1. La2NiOs3 (R-3m, No. 166): first-order quasi-harmonic phonons in HSE06 (with r²SCAN's k-mesh correction) mean linear thermal expansion at 300 K by HSE06 8.7 10⁻⁶/K, mean linear thermal expansion from 300 to 1000 K by HSE06 8.9 10⁻⁶/K, mean Grüneisen parameter at 300 K by HSE06 1.91, thermal pressure coefficient at 300 K by HSE06 4.19 MPa/K, Reuss bulk modulus at 300 K by HSE06 156.2 GPa, heat capacity at constant pressure at 300 K by HSE06 148.8 J/(mol K)
2. Hf2SbSe6 (C2/m, No. 12): r²SCAN+rVV10 energy above hull 42 meV/atom, cohesive energy 4.67 eV/atom, states at Fermi level 0.22 per eV per atom, unenhanced Sommerfeld coefficient 4.59 mJ/(mol K²), density 6.67 g/cm³, formation energy with spin-orbit coupling -1.068 eV/atom
3. amorphous 46.2Ta2O5·30.8BaO·7.7La2O3·15.4SiO2: r²SCAN+rVV10 (remark: a learned potential made the glass) vibrational entropy at 300 K 2.63 k_B per atom, zero-point energy 69.4 meV/atom
4. Co2Pd3 (P4_132, No. 213), double counting: fixed, bands: pbesol, kelvin: 600: PBEsol+DMFT at 600 K with a fixed double counting magnetic ions' share of the states at the poorer edge of the gap by DMFT, taken as 0 if there is no gap or a wide band sets it 0.00 %, electronic heat capacity coefficient by DMFT 142.0 mJ/(mol K²)